According to r2SCAN meta-GGA, CsXeF7 (P213) has an electric field gradient V_zz at Cs of 1.07 ×10²¹ V/m², an EFG asymmetry parameter η at the Cs site of 0.00, a magnitude of e²qQ/h at the Cs site of 0.089 MHz, a highest ν_NQR(Cs) of 0.019 MHz, an electric field gradient V_zz at Xe of -3.24 ×10²¹ V/m² and an EFG asymmetry parameter η at the Xe site of 0.00.

At the r2SCAN+rVV10 level, amorphous germanium-silicon-tellurium-selenium (18 at.% Ge, 30 at.% Si, 36 at.% Te and 16 at.% Se) (remark: a learned potential made the glass; this method failed its lab check; its conductivities tend to be low) shows an Allen–Feldman thermal conductivity κ_AF at T = 100 K of 0.129 W/mK, an Allen–Feldman thermal conductivity κ_AF at T = 150 K of 0.137 W/mK, an Allen–Feldman thermal conductivity κ_AF at T = 200 K of 0.141 W/mK, an Allen–Feldman thermal conductivity κ_AF at T = 250 K of 0.143 W/mK, an Allen–Feldman thermal conductivity κ_AF at T = 400 K of 0.145 W/mK and an Allen–Feldman thermal conductivity κ_AF at T = 500 K of 0.145 W/mK.